We ran HSEsol on MnPd2Ga in Fm-3m and found that its min. optical phonon freq. at Γ (imag. as negative) is 121.7 1/cm. We ran r²SCAN+rVV10 on P4/mmm TaRu(101) on P63/mmc Ti(10-10) and found that its work of separation (WoS) is 5.33 J/m2, its shortest nearest-neighbour distance across the interface is 2.56 Å and its ΔΦ (TaRu relative to Ti) is 0.741 eV. We ran r²SCAN with HSE06 band edges on a lithium atom occupying a calcium lattice site (Li_Ca) in SnTiCa₂Si₂O₁₀ in No. 2 and found that its N_unpaired (q = +1) is 0.00, its N_unpaired (q = 0) is 1 and its N_unpaired (q = -1) is 0.00. When fluorite protactinium dioxide(110) (film thickness 9.5 Å) is calculated with SevenNet-l3i5 (machine-learned potential), the surface energy is 1.13 J/m2. We ran r²SCAN+SOC on Ba₃Li₄Si₂N₆ in No. 12 and found that its valence-band spin splitting is 0.00 meV, its valence-band spin-splitting coefficient α is 0.00 eV Å, its conduction-band spin splitting Δc is 0.00 meV and its conduction-band spin-splitting coefficient α is 0.00 eV Å. We ran HSE06, as a correction to r²SCAN+rVV10 on the (011) surface of LiAgInF5 in C2/c (remark: a learned potential puts a cut that couldn't be used 0.12 J/m² lower) and found that its surface ionization energy (HSE06) is 8.16 eV and its depth of the HSE06 conduction band minimum below the vacuum level is 4.13 eV. When NaW6CCl18 in P1 is calculated with r²SCAN+U+rVV10, the valence band effective density of states Nv at room temperature is 3.7e+20 cm⁻³, the energy offset ΔE to the next same-spin valence band is 0.02 eV and the E_VBM − E_VBM(opposite spin) is 0.17 eV. When Tl2CuNiCl6 in I4/mmm is calculated with r²SCAN+U, the main component Vzz of the EFG tensor at Tl is 2.18 ×10²¹ V/m², the η of the EFG at Tl is 0.00, the main component Vzz of the EFG tensor at Cu is -13.1 ×10²¹ V/m², the η of the EFG at Cu is 0.00, the Cu NQCC (absolute value) is 69.5 MHz and the maximum copper nuclear quadrupole resonance (NQR) frequency is 34.8 MHz. When Pb₂FeLiO₆(010) in No. 15 (film thickness 7.9 Å) is calculated with HSE (remark: not the ground state), the total magnetic moment per atom is 0.30 Bohr magnetons per atom. When Ga₇Mg₁₂Ba₂ in No. 147 is calculated with r²SCAN, the formation enthalpy is -0.24 eV/atom. When La3Pt4Sn4 in Immm is calculated with r²SCAN, the imaginary dielectric function ε2 (interband only) at 0.5 eV is 60, the imaginary dielectric function ε2 (interband only) at 0.75 eV is 35, the imaginary dielectric function ε2 (interband only) at 1 eV is 22, the imaginary dielectric function ε2 (interband only) at 1.25 eV is 28, the imaginary dielectric function ε2 (interband only) at 1.5 eV is 24 and the imaginary dielectric function ε2 (interband only) at 2 eV is 19. When SnCdPSb in No. 24 (at the lattice parameters of CdSnAsSb) is calculated with GGA-PBEsol, the computed electronic band gap is 0.00 eV. When Fd-3m CoCr2O4(100) on C2/m Al2O3(100) is calculated with r²SCAN+rVV10, the work of separation (WoS) is 1.14 J/m2, the shortest nearest-neighbour distance across the interface is 1.89 Å and the interface dipole is 0.323 eV. When La₄SiBiTe₂ in No. 10 is calculated with r²SCAN+rVV10, the D(EF) with spin-orbit interaction is 0.31 per eV per atom. We ran r²SCAN+rVV10 on Ga₂HgRb₂Cl₆ in No. 2 and found that its first-neighbor distance r(Ga–Cl) is 2.22 Å, its first-neighbor distance r(Rb–Cl) is 3.30 Å and its first-neighbor distance r(Hg–Cl) is 3.35 Å. We ran r²SCAN on LaYbO3 in Pnma and found that its elastic constant C11 is 258 GPa, its elastic constant C12 is 104 GPa, its elastic constant C13 is 117 GPa, its elastic constant C22 is 205 GPa, its elastic constant C23 is 104 GPa and its elastic constant C33 is 257 GPa.